First-principles data

Within r2SCAN with spin–orbit coupling, rhombohedral CaSrSeS [R3m] is found to have a spin-orbit splitting energy Δ0 of the valence band of 0.28 eV, a SOC-induced valence-band spin splitting of 0.00 meV and a spin splitting ΔCB of 0.00 meV.